Computed values

formula  space group  system  method  remark  result
orthorhombic Ba2MnInTe5  Cmc21, orthorhombic  -  r2SCAN+rVV10  -  mean atoms-in-molecules (AIM) charge on Ba 1.40 e; mean atoms-in-molecules (AIM) charge on Mn 0.99 e; mean atoms-in-molecules (AIM) charge on In 0.79 e; mean atoms-in-molecules (AIM) charge on Te -0.91 e
MgSc4Al5  P4/mmm  +3% biaxial strain in the (001) plane  DFT-PBEsol  -  density of states N(E) averaged over approximately EF ± 0.2 eV 0.621 states/eV per atom; strain energy per atom 6.108 meV atom⁻¹; mean biaxial stress (tension positive) 1.269 GPa
InAs(110) (F-43m)/GeTe(11-20) (R3m)  -  -  r2SCAN+rVV10  -  ideal work of separation 0.857 J/m2; shortest nearest-neighbour distance across the interface 2.65 angstrom; dipole potential step across the interface -0.271 eV
CuPO3F  P-1  -  r2SCAN shifted to the HSE06 gap  -  principal index of refraction at λ = 589 nm with vibration direction 35° from c 1.56; real part of the refractive index at 589 nm with the electric field 54° off the b axis 1.61; refractive index n at 6° from [100] (λ = 589 nm) 1.70
tetragonal Pr2BiN  P4/nmm, tetragonal  hole-type charge carriers  r2SCAN + spin-orbit coupling  The undoped crystal's own electrons and holes change the coefficient by 10 μV/K or more up to 10²⁰ per cm³ at 300 K, up to 10²¹ at 600 K and up to 10²¹ at 900 K, and the second set's often at heavier doping and lower temperature too. Those values, of which some even have their sign reversed, hang on the overlap, and on giving electrons and holes the same relaxation time. r2SCAN can close a real gap. In the DFT code and without spin-orbit coupling, HSE06 gives these bands no gap  S at carrier concentration 1e+18 cm⁻³ and T = 900 K -6 uV/K; S at carrier concentration 1e+19 cm⁻³ and T = 900 K -5 uV/K; S at carrier concentration 1e+20 cm⁻³ and T = 900 K 6 uV/K; S at carrier concentration 1e+21 cm⁻³ and T = 900 K 66 uV/K
triclinic NBrCl  P-1, triclinic  biaxial ε∥ = +1.6%, (100) plane  rVV10  -  lowest optical phonon frequency at Γ (imaginary shown as negative) 37.55 cm⁻¹
monoclinic NaRhSi2O6  C2/c, monoclinic  -  hybrid DFT (HSE06)  -  theoretical smallest direct band-gap energy Eg,dir 3.80 eV; theoretical band gap with SOC 3.78 eV
rhombohedral indium gallium zinc oxide  R3m, rhombohedral  gallium-site vacancy (VGa)  hybrid DFT (HSE06)  further charges may be stable  (+2/+1) double donor level above the valence band 0.47 eV; (+2/+1) double donor level below the conduction band 2.56 eV; (+1/0) donor level above the valence band 0.70 eV; (+1/0) donor level below the conduction band 2.32 eV; (0/−2) transition level above the valence band 1.40 eV; (0/−2) transition level below the conduction band 1.63 eV
triclinic Sr2CrN3 (001) surface  P-1, triclinic  N-terminated, with Sr beneath  DFT (r2SCAN)  -  E_surf 1.0 J/m2
hexagonal Y2TiIr3  P63/mmc, hexagonal  -  DFT (r2SCAN)  -  Y 4d PDOS per atom integrated over occupied states 2.2; occupied Y 4d band center relative to the Fermi level -2.70 eV; Ti 3d PDOS per atom integrated over occupied states 2.8; occupied Ti 3d band center relative to the Fermi level -2.46 eV; Ir 5d PDOS per atom integrated over occupied states 8.0; occupied Ir 5d band center relative to the Fermi level -3.03 eV
orthorhombic ordered Ba0.5Sr0.5Fe2O4  Imm2, orthorhombic  -  DFT (r2SCAN)  -  antiferromagnetic ordering temperature 947 K; magnetic transition temperature from mean-field theory (MFT) 1530 K; Curie–Weiss temperature -1470 K; bandwidth of the spin-wave dispersion 175 meV; speed of the fastest magnons 50 km s⁻¹
monoclinic RbC4N5  P21/c, monoclinic  carbon-site vacancy (VC), on the 4e position, fractional coordinates 0.45, 0.74, 0.65  r2SCAN with HSE06 band edges  -  (+1/0) donor level above the valence band 0.95 eV; (+1/0) donor level below the conduction band 4.04 eV; (0/−1) acceptor level above the valence band 4.05 eV; (0/−1) acceptor level below the conduction band 0.94 eV